Computed values

compound & symmetry & method & result \\
\hline
KSnAs & Pnma & r2SCAN+rVV10 & volume of the conventional unit cell 372.1 Å³; number of formula units Z 4 \\
W3Ru & Pm-3n & r²SCAN & conventional cell volume 123.5 Å³; number of formula units Z 2 \\
Cr$_{2}$Co & Fd$\bar{3}$m, #227 & PET-OMat-S (machine-learned potential) & unit-cell volume (24 atoms) 276.5 Å³; volume per atom 11.52 Å³ \\
TiAu3 & Pmmn & EAM (force field) & volume of the conventional unit cell (8 atoms) 140.4 Å³; volume per atom 17.55 Å³ \\